Simulation summary

Q: What does HSE06 hybrid DFT give for NbNiSi [No. 62]?
A: The cell volume V (Z = 4) is 159.5 Å³.

Q: What does DFT-LDA give for Tl₄Ta₂S₁₁ [No. 2]?
A: The unit-cell volume is 796.3 Å³ and the number of atoms in the cell is 34.